First-principles data

## AuInSn [F-43m]
LDA results
average volume per atom: 23 Å³/atom

## Sr3Au4As2 [C2/m]
r2SCAN+rVV10 results
average volume per atom: 24 Å³/atom

## CaAgCuCl4 [C2/m]
r2SCAN results
average volume per atom: 24 Å³/atom

## C12H19N5O2 [P-1]
r2SCAN+rVV10 results
average volume per atom: 8 Å³/atom